Simulation summary

r²SCAN predicts that a chemically disordered alloy of Y5IrRhIn4 [Pbam, orthorhombic] has a mixing enthalpy of -0.9 meV atom⁻¹, a regular-solution interaction parameter of -0.020 eV per shared site, a D_calc of 7.51 g/cc and a volume in excess of the Vegard's law prediction of 0.0 %.

r²SCAN+rVV10 predicts that a chemically disordered alloy of Bi4Ge0.7Sn0.3Te7 [P-3m1, trigonal] has a mixing enthalpy of 1.7 meV atom⁻¹, a regular-solution interaction parameter of 0.097 eV per shared site, a D_calc of 7.43 g/cc and a volume in excess of the Vegard's law prediction of 0.0 %.

r²SCAN+U gives a chemically disordered alloy of YV0.75Cr0.25O3 [Pnma, orthorhombic] a mixing enthalpy of 1.9 meV atom⁻¹, a regular-solution interaction parameter of 0.051 eV per shared site, a net spin magnetization of 0.45 μ_B/atom, a D_calc of 5.57 g/cc and a volume in excess of the Vegard's law prediction of 0.1 %.

r²SCAN predicts that a chemically disordered alloy of Pd0.746Cu0.254 [Fm-3m, cubic] has a mixing enthalpy of -46.3 meV atom⁻¹, a regular-solution interaction parameter of -0.244 eV per shared site, a net spin magnetization of 0.00 μ_B/atom, a D_calc of 11.22 g/cc and a volume in excess of the Vegard's law prediction of 0.9 %.

r²SCAN gives a chemically disordered alloy of Nb3Si0.5B1.5 [P4/mbm, tetragonal] a mixing enthalpy of 34.4 meV atom⁻¹, a regular-solution interaction parameter of 0.459 eV per shared site, a D_calc of 7.59 g/cc and a volume in excess of the Vegard's law prediction of 0.5 %.

r²SCAN+U gives a chemically disordered alloy of V0.1Ti0.9O2 [Pnma, orthorhombic] a mixing enthalpy of 1.3 meV atom⁻¹, a regular-solution interaction parameter of 0.043 eV per shared site, a net spin magnetization of 0.03 μ_B/atom, a D_calc of 3.91 g/cc and a volume in excess of the Vegard's law prediction of 0.1 %.

r²SCAN gives a chemically disordered alloy of Nb0.733Zr0.267C [Fm-3m, cubic] a mixing enthalpy of -5.6 meV atom⁻¹, a regular-solution interaction parameter of -0.058 eV per shared site, a D_calc of 7.42 g/cc and a volume in excess of the Vegard's law prediction of -0.3 %.

r²SCAN predicts that a random alloy of Gd0.875Sc0.125AlO3 [Pnma] has a mixing enthalpy of 13.5 meV atom⁻¹, a regular-solution interaction parameter of 0.619 eV per shared site, a D_calc of 7.06 g/cc and a volume in excess of the Vegard's law prediction of 0.3 %.

r²SCAN gives a chemically disordered alloy of Cu1.5Au0.5O [Pn-3m, cubic] a mixing enthalpy of -6.6 meV atom⁻¹, a regular-solution interaction parameter of -0.053 eV per shared site, a D_calc of 8.35 g/cc and a volume in excess of the Vegard's law prediction of 0.2 %.

r²SCAN gives a chemically disordered alloy of Cu2ZnGe0.375Sn0.625S4 [I-42m, tetragonal] a mixing enthalpy of 2.8 meV atom⁻¹, a regular-solution interaction parameter of 0.095 eV per shared site, a D_calc of 4.53 g/cc and a volume in excess of the Vegard's law prediction of 0.0 %.

r²SCAN predicts that a chemically disordered alloy of Cu2Cd0.083Mg0.917SiSe4 [Pmn21, orthorhombic] has a mixing enthalpy of 0.1 meV atom⁻¹, a regular-solution interaction parameter of 0.011 eV per shared site, a D_calc of 4.74 g/cc and a volume in excess of the Vegard's law prediction of 0.0 %.

r²SCAN predicts that a random alloy of Ag1.8Cu0.2ZnSnS4 [I-42m] has a mixing enthalpy of 3.8 meV atom⁻¹, a regular-solution interaction parameter of 0.170 eV per shared site, a D_calc of 4.77 g/cc and a volume in excess of the Vegard's law prediction of -0.1 %.